Simulation summary

formula & symmetry & system & method & remark & result \\
\hline
Mg4ZnO5 & C2/m & CB electrons & HSE06 with spin–orbit coupling & - & absolute Seebeck coefficient S(T = 300 K) at doping level N = 1e+18 cm⁻³ -357 uV/K; absolute Seebeck coefficient S(T = 300 K) at doping level N = 1e+19 cm⁻³ -171 uV/K; absolute Seebeck coefficient S(T = 300 K) at doping level N = 1e+20 cm⁻³ -48 uV/K \\
AgCuS & Cmcm & CB electrons & r2SCAN with spin–orbit coupling & The undoped crystal's own electrons and holes change the coefficient by 10 μV/K or more up to 10¹⁹ per cm³ at 600 K and up to 10¹⁹ at 900 K, and the second set's often at heavier doping and lower temperature too. Those values hang on the gap, and on giving electrons and holes the same relaxation time. r2SCAN usually makes a gap too narrow. HSE06 gives these bands a gap of 1.03 eV & absolute Seebeck coefficient S(T = 300 K) at doping level N = 1e+18 cm⁻³ -525 uV/K; absolute Seebeck coefficient S(T = 300 K) at doping level N = 1e+19 cm⁻³ -333 uV/K; absolute Seebeck coefficient S(T = 300 K) at doping level N = 1e+20 cm⁻³ -174 uV/K; absolute Seebeck coefficient S(T = 300 K) at doping level N = 1e+21 cm⁻³ -59 uV/K \\
MgCd3Te4 & I-42m & CB electrons & r2SCAN with spin–orbit coupling & - & absolute Seebeck coefficient S(T = 300 K) at doping level N = 1e+18 cm⁻³ -233 uV/K; absolute Seebeck coefficient S(T = 300 K) at doping level N = 1e+19 cm⁻³ -82 uV/K; absolute Seebeck coefficient S(T = 300 K) at doping level N = 1e+20 cm⁻³ -23 uV/K \\
BiAlAsO6 & P-31c & hole carriers & HSE06 with spin–orbit coupling & - & absolute Seebeck coefficient S(T = 300 K) at doping level N = 1e+18 cm⁻³ 4 uV/K; absolute Seebeck coefficient S(T = 300 K) at doping level N = 1e+19 cm⁻³ 5 uV/K; absolute Seebeck coefficient S(T = 300 K) at doping level N = 1e+20 cm⁻³ 9 uV/K; absolute Seebeck coefficient S(T = 300 K) at doping level N = 1e+21 cm⁻³ 29 uV/K \\
Y2Ti2O7 & Cmc21 & CB electrons & HSE06 with spin–orbit coupling & - & absolute Seebeck coefficient S(T = 300 K) at doping level N = 1e+18 cm⁻³ -720 uV/K; absolute Seebeck coefficient S(T = 300 K) at doping level N = 1e+19 cm⁻³ -522 uV/K; absolute Seebeck coefficient S(T = 300 K) at doping level N = 1e+20 cm⁻³ -324 uV/K; absolute Seebeck coefficient S(T = 300 K) at doping level N = 1e+21 cm⁻³ -126 uV/K \\
BaIn2O4 & P21/m & hole carriers & HSE06 with spin–orbit coupling & - & absolute Seebeck coefficient S(T = 300 K) at doping level N = 1e+18 cm⁻³ 733 uV/K; absolute Seebeck coefficient S(T = 300 K) at doping level N = 1e+19 cm⁻³ 535 uV/K; absolute Seebeck coefficient S(T = 300 K) at doping level N = 1e+20 cm⁻³ 339 uV/K; absolute Seebeck coefficient S(T = 300 K) at doping level N = 1e+21 cm⁻³ 159 uV/K \\
CdSnSbP & I212121 & electrons & HSE06 with spin–orbit coupling & - & absolute Seebeck coefficient S(T = 300 K) at doping level N = 1e+18 cm⁻³ -124 uV/K; absolute Seebeck coefficient S(T = 300 K) at doping level N = 1e+19 cm⁻³ -44 uV/K \\
InGa7N8 & Cm & hole carriers & r2SCAN with spin–orbit coupling & - & absolute Seebeck coefficient S(T = 300 K) at doping level N = 1e+18 cm⁻³ 618 uV/K; absolute Seebeck coefficient S(T = 300 K) at doping level N = 1e+19 cm⁻³ 421 uV/K; absolute Seebeck coefficient S(T = 300 K) at doping level N = 1e+20 cm⁻³ 231 uV/K; absolute Seebeck coefficient S(T = 300 K) at doping level N = 1e+21 cm⁻³ 86 uV/K \\